First-principles data

Sc6Ge2SbS3 [C2/m] by r2SCAN meta-GGA => field gradient Vzz (Ge) -1.35 ×10²¹ V/m², field gradient's asymmetry (Ge) 0.28, quadrupole coupling size (Ge) 6.39 MHz, highest NQR line (Ge) 1.06 MHz, field gradient Vzz (Sb) 1.96 ×10²¹ V/m², field gradient's asymmetry (Sb) 0.69
Sr2Ni5Cu12 [R-3m] by r2SCAN meta-GGA => field gradient Vzz (Sr) 1.16 ×10²¹ V/m², field gradient's asymmetry (Sr) 0.00, quadrupole coupling size (Sr) 8.58 MHz, highest NQR line (Sr) 1.43 MHz
ZrV3C [Pnma] by r2SCAN meta-GGA => field gradient Vzz (Zr) -1.94 ×10²¹ V/m², field gradient's asymmetry (Zr) 0.78, quadrupole coupling size (Zr) 8.24 MHz, highest NQR line (Zr) 2.26 MHz, field gradient Vzz (C) -0.39 ×10²¹ V/m², field gradient's asymmetry (C) 0.57
RhIrIn2 [P4/mmm] by r2SCAN meta-GGA => field gradient Vzz (Rh) -0.11 ×10²¹ V/m², field gradient's asymmetry (Rh) 0.00, field gradient Vzz (In) -3.01 ×10²¹ V/m², field gradient's asymmetry (In) 0.68, quadrupole coupling size (In) 56.2 MHz, highest NQR line (In) 9.01 MHz
YPdZn4 [F-43m] by r2SCAN meta-GGA => field gradient Vzz (Y) 0.00 ×10²¹ V/m², field gradient Vzz (Pd) 0.00 ×10²¹ V/m², field gradient Vzz (Zn) -1.77 ×10²¹ V/m², field gradient's asymmetry (Zn) 0.00, quadrupole coupling size (Zn) 5.21 MHz, highest NQR line (Zn) 1.56 MHz
HfTaNb4 [C2/m] by r2SCAN meta-GGA => field gradient Vzz (Hf) -4.86 ×10²¹ V/m², field gradient's asymmetry (Hf) 0.81, quadrupole coupling size (Hf) 396 MHz, highest NQR line (Hf) 79.0 MHz, field gradient Vzz (Ta) 3.53 ×10²¹ V/m², field gradient's asymmetry (Ta) 0.74
C14H4N2O8Zn2 [P4_2/mnm] by r2SCAN+rVV10 => field gradient Vzz (Zn) 5.40 ×10²¹ V/m², field gradient's asymmetry (Zn) 0.97, quadrupole coupling size (Zn) 15.9 MHz, highest NQR line (Zn) 4.24 MHz, field gradient Vzz (N) -7.05 ×10²¹ V/m², field gradient's asymmetry (N) 0.28
KAcTe2 [R-3m] by r2SCAN+rVV10 => field gradient Vzz (Te) 0.053 ×10²¹ V/m², field gradient's asymmetry (Te) 0.00
cubic perovskite AgZnF3 by r2SCAN meta-GGA => field gradient Vzz (Ag) 0.00 ×10²¹ V/m², field gradient Vzz (Zn) 0.00 ×10²¹ V/m², field gradient Vzz (F) 7.03 ×10²¹ V/m², field gradient's asymmetry (F) 0.00
CrTiF6 [C2/m] by r2SCAN+U => field gradient Vzz (Cr) -1.00 ×10²¹ V/m², field gradient's asymmetry (Cr) 0.12, quadrupole coupling size (Cr) 3.64 MHz, highest NQR line (Cr) 1.82 MHz, field gradient Vzz (Ti) 8.74 ×10²¹ V/m², field gradient's asymmetry (Ti) 0.13
CsTlPdBr4 [Pmmm] by r2SCAN+rVV10 => field gradient Vzz (Cs) 2.96 ×10²¹ V/m², field gradient's asymmetry (Cs) 0.91, quadrupole coupling size (Cs) 0.245 MHz, highest NQR line (Cs) 0.048 MHz, field gradient Vzz (Tl) -4.39 ×10²¹ V/m², field gradient's asymmetry (Tl) 0.44
Rb2SnSe2S [P-1] by r2SCAN+rVV10 => field gradient Vzz (Sn) -12.5 ×10²¹ V/m², field gradient's asymmetry (Sn) 0.96, field gradient Vzz (S) -13.0 ×10²¹ V/m², field gradient's asymmetry (S) 0.47, quadrupole coupling size (S) 21.7 MHz, highest NQR line (S) 11.3 MHz
V2MoSiO6 [P1] by r2SCAN+U => field gradient Vzz (Mo) -2.74 ×10²¹ V/m², field gradient's asymmetry (Mo) 0.59, quadrupole coupling size (Mo) 1.46 MHz, highest NQR line (Mo) 0.413 MHz, field gradient Vzz (Si) 0.94 ×10²¹ V/m², field gradient's asymmetry (Si) 0.85
Y6Rh2AuTe3 [C2/m] by r2SCAN+rVV10 => field gradient Vzz (Rh) 2.86 ×10²¹ V/m², field gradient's asymmetry (Rh) 0.12
Fe(BF4)3 [P6_3/m] by r2SCAN+U+rVV10 => field gradient Vzz (Fe) -5.30 ×10²¹ V/m², field gradient's asymmetry (Fe) 0.00, field gradient Vzz (B) -1.37 ×10²¹ V/m², field gradient's asymmetry (B) 0.58, quadrupole coupling size (B) 1.35 MHz, highest NQR line (B) 0.710 MHz
TlCeCdTe3 [Cmcm] by r2SCAN+rVV10 => field gradient Vzz (Tl) -4.85 ×10²¹ V/m², field gradient's asymmetry (Tl) 0.18, field gradient Vzz (Cd) -4.72 ×10²¹ V/m², field gradient's asymmetry (Cd) 0.33
FeAsP [Pmn2_1] by r2SCAN meta-GGA => field gradient Vzz (P) -8.40 ×10²¹ V/m², field gradient's asymmetry (P) 0.36
La2Ag2Zn3 [C2/m] by r2SCAN meta-GGA => field gradient Vzz (La) 8.72 ×10²¹ V/m², field gradient's asymmetry (La) 0.16, quadrupole coupling size (La) 43.4 MHz, highest NQR line (La) 9.28 MHz, field gradient Vzz (Ag) -7.31 ×10²¹ V/m², field gradient's asymmetry (Ag) 0.80
Y3MnB7 [Cmcm] by r2SCAN meta-GGA => field gradient Vzz (Mn) 5.42 ×10²¹ V/m², field gradient's asymmetry (Mn) 0.09, quadrupole coupling size (Mn) 43.2 MHz, highest NQR line (Mn) 12.9 MHz
YIrZn [Cmcm] by r2SCAN meta-GGA => field gradient Vzz (Y) 6.87 ×10²¹ V/m², field gradient's asymmetry (Y) 0.26, field gradient Vzz (Zn) 9.24 ×10²¹ V/m², field gradient's asymmetry (Zn) 0.22, quadrupole coupling size (Zn) 27.3 MHz, highest NQR line (Zn) 8.10 MHz
Cs3RbOCl2 [Immm] by r2SCAN+rVV10 => field gradient Vzz (Rb) -20.1 ×10²¹ V/m², field gradient's asymmetry (Rb) 0.20, quadrupole coupling size (Rb) 64.8 MHz, highest NQR line (Rb) 32.6 MHz, field gradient Vzz (O) -1.80 ×10²¹ V/m², field gradient's asymmetry (O) 0.15
SrAu4Ga4 [P4_2/nmc] by r2SCAN meta-GGA => field gradient Vzz (Sr) -4.19 ×10²¹ V/m², field gradient's asymmetry (Sr) 0.00, quadrupole coupling size (Sr) 30.9 MHz, highest NQR line (Sr) 5.15 MHz, field gradient Vzz (Ga) 2.16 ×10²¹ V/m², field gradient's asymmetry (Ga) 0.38
C9H12Br2CuN4O3 [P-1] by r2SCAN+rVV10 => field gradient Vzz (Cu) -12.4 ×10²¹ V/m², field gradient's asymmetry (Cu) 0.86, quadrupole coupling size (Cu) 65.8 MHz, highest NQR line (Cu) 36.8 MHz
LaAsSe [Pnma] by r2SCAN+rVV10 => field gradient Vzz (La) 4.32 ×10²¹ V/m², field gradient's asymmetry (La) 0.81, quadrupole coupling size (La) 21.5 MHz, highest NQR line (La) 4.29 MHz, field gradient Vzz (As) -33.2 ×10²¹ V/m², field gradient's asymmetry (As) 0.31